First-principles data

r²SCAN predicts that LaAg₃S₃ (lanthanum silver sulfide) (R-3) has a principal component of the electric field gradient at the silver site of 1.79 ×10²¹ V/m², a (Vxx − Vyy)/Vzz at the Ag site of 0.48, a principal component of the electric field gradient at the lanthanum site of 2.52 ×10²¹ V/m², a (Vxx − Vyy)/Vzz at the La site of 0.00, a magnitude of the La quadrupole coupling constant of 12.6 MHz and a max. NQR freq. (La) of 2.69 MHz.

r²SCAN gives Ge and Mg on each other's sites in clinopyroxene MgGeO3 (C2/c) (charge: 0) a defect formation energy E_form of a closely spaced antisite pair of 2.24 eV.

r²SCAN predicts that Y4PtAl3 (Pmm2) (remark: metallic, and in good metals electrons carry most of the heat) has a bulk modulus divided by modulus of rigidity of 1.96, a speed of sound (longitudinal) of 4.68 km s⁻¹, a shear wave velocity of 2.58 km s⁻¹, a mean sound velocity vm of 2.87 km s⁻¹, a TD of 296 K and a minimum phonon thermal conductivity of 0.65 W/m·K.

PBEsol predicts that Sc₂Y₃AlN₆ (scandium yttrium aluminum nitride) (Cmmm) has a GH of 125.7 GPa, a Hill Young's modulus EH of 307.7 GPa, a VRH Poisson's ratio of 0.224, a longitudinal sound velocity vl (polycrystalline) of 8.244 km s⁻¹, a polycrystalline shear wave velocity of 4.917 km s⁻¹ and a Debye characteristic temperature from elastic data of 699.1 K.

r²SCAN gives intermetallic Zr₃Ru (Cmcm) a ΔHf of -0.3 eV/atom.

r2SCAN+rVV10 predicts that CsPSe₃Te (C2/m) has a principal component of the electric field gradient at the cesium site of 4.74 ×10²¹ V/m², a (Vxx − Vyy)/Vzz at the Cs site of 0.66, a magnitude of the Cs quadrupole coupling constant of 0.393 MHz, a max. NQR freq. (Cs) of 0.080 MHz, a principal component of the electric field gradient at the phosphorus site of -1.64 ×10²¹ V/m² and a (Vxx − Vyy)/Vzz at the P site of 0.46.

r²SCAN predicts that CdIO₂Sb (P2₁/m) has an average Bader volume of Cd of 16.6 Å3, an average Bader volume of Sb of 19.9 Å3, an average Bader volume of O of 14.0 Å3 and an average Bader volume of I of 40.9 Å3.

r²SCAN gives intermetallic YAu₄ZnAl₂ (R-3m) a principal component of the electric field gradient at the yttrium site of 0.74 ×10²¹ V/m², a (Vxx − Vyy)/Vzz at the Y site of 0.00, a principal component of the electric field gradient at the zinc site of 1.95 ×10²¹ V/m², a (Vxx − Vyy)/Vzz at the Zn site of 0.00, a magnitude of the Zn quadrupole coupling constant of 5.74 MHz and a max. NQR freq. (Zn) of 1.72 MHz.

r²SCAN predicts that MoNiIrSi₂ (molybdenum nickel iridium silicide) (P2₁/m) has a ρ_calc of 10.13 g/cm^3, a formation energy with respect to competing phases of 58 meV atom⁻¹, a cohesive energy per atom of 5.89 eV/atom and an electronic DOS g(EF) of 0.45 per eV per atom.

r²SCAN predicts that Ca₃GeN₃(3-2-12) (R-3) has an E_surf of 0.9 J m⁻².

r²SCAN predicts that intermetallic SrYNiGa₃(001) (I-4m2) (spin-paired calculation) has a vacuum work function of 2.1 eV.

r2SCAN+rVV10 with HSE06 band edges gives a Mo₃Te₄(01-12)/cubic BN(110) stack (remark: this method failed a lab check: a barrier's change between two metals on one substrate) an electron barrier height of 3.39 eV and a hole barrier height of 2.40 eV.

r2SCAN with HSE06 band edges gives Nb_{Zr} in ordered Zr₀.₅Ti₀.₅O₂ (P2/c) (remark: further charges may be stable) a 300 K emission peak width (FWHM) for capture of a VBM hole by the 0 charge state of 0.59 eV.

MS0 gives BGa₃P₄ (P-4m2) a mean atomic volume of 18 Å³ per atom.

PBEsol predicts that Ca₂AlF₈ (calcium aluminum fluoride) (C2/m) (+1.5% [100]/[010] shear strain) has a lowest optical phonon frequency at Γ (imaginary shown as negative) of 99.76 cm⁻¹.

r2SCAN+rVV10 with HSE06 band edges gives W on Mo's site in MoS2 (P63/mmc) (in the growth that favours it most) (remark: further charges may be stable; The perfect crystal gains by a distortion that a defect or a carrier set off in another calculation, so it is probably unstable at 0 K, and these numbers are for the undistorted form) a charge-state 0 formation energy (EF at the VB maximum) of 0.16 eV.

PBEsol predicts that antiferrodistortive STO has a lattice parameter along the a axis of 5.496 Å and a unit-cell parameter c of 7.816 Å. In experiments on SrTiO3 (I4/mcm), a = 5.51, c = 7.798 Å (tetragonal, below 105 K).

r²SCAN gives HKS₃ (P2₁) an effective mass of holes at 4° to the bc-plane normal of 0.77 m_e, a hole mass along the b-axis of 3.7 m_e and a hole effective mass at 4° from the c axis of 7.9 m_e.

r2SCAN+U predicts that CaCuO₇P₂ (P2₁/c) has a θCW of -0.54 K.

r²SCAN gives Ba₃HfSe₅ (barium hafnium selenide) (C2/m) a net spin moment of 0.0 μ_B/atom.

r²SCAN predicts that Y2CoRu3P4 (C222) (+2% biaxial strain in the (001) plane, other dimensions held) has a lowest optical phonon frequency at Γ (imaginary shown as negative) of 90.70 cm⁻¹.

r²SCAN gives Sc₃MoC₃ (scandium molybdenum carbide) (Cmcm) an elastic constant C11 of 294 GPa, an elastic constant C12 of 125 GPa, an elastic constant C13 of 80.5 GPa, an elastic constant C22 of 169 GPa, an elastic constant C23 of 50.0 GPa and an elastic constant C33 of 286 GPa.

HSE06 predicts that the Sc_{Hf}-V_{O} complex in m-hafnia (remark: shallow levels aren't counted) has a maximum stable charge of 2 e and a minimum stable charge of -2 e.

WC gives a (110) film of intermetallic Mg₃RhCu₂ (thickness ~9 Å, Ag replacing the outermost Mg atoms) (remark: doubtful) a N(E) within ~0.2 eV of EF of 0.414 states/eV per atom.